We ran r²SCAN on Co2TaB2 (space group Cmc21) and found that its magnetization M is 0.00 μB per atom.
We ran rev-vdW-DF2 on Ti3S4SeTe (space group P3m1) (at 4 gigapascals) and found that its calculated Eg is 0.00 eV.
When a H vacancy in MgCsH3 (space group R-3m) (Wyckoff position 18h (0.14, 0.86, 0.56), chemical potentials set by the host's decomposition phases) is calculated with r2SCAN with HSE06 band edges (remark: further charges may be stable), the defect formation energy E^f for a mid-gap Fermi level is -0.11 eV.
We ran r2SCAN+rVV10 on C8H8ClIO (space group P21/c) and found that its energy above the convex hull is 186 meV/atom, its energy of cohesion is 4.68 eV per atom, its mass density is 2.19 g/cm3 and its heat of formation with spin-orbit effects included is -0.153 eV per atom.
When VCrO3 (space group P1) is calculated with r2SCAN+U shifted to the HSE06 gap, the refractive index in the long-wavelength limit is 2.33, the ε_inf is 5.44, the refractive index at a wavelength of 589 nm is 2.47, the long-wavelength Δn is 0.052, the birefringence at 589 nm is 0.104 and the direct absorption edge (α = 1 μm⁻¹) is 2.55 eV.
When Hf2WSb (space group P4/mmm) is calculated with PBEsol+SOC, the density of states within about 0.2 eV of the Fermi energy is 0.711 states/eV per atom.
We ran r²SCAN on AcB3O6 (space group Ibam) and found that its energy above the convex hull is 30 meV/atom, its energy of cohesion is 6.88 eV per atom, its mass density is 5.14 g/cm3 and its heat of formation with spin-orbit effects included is -2.968 eV per atom.
We ran optPBE-vdW on LuH2I (space group R-3m) and found that its CBM effective mass is 1.80 mₑ.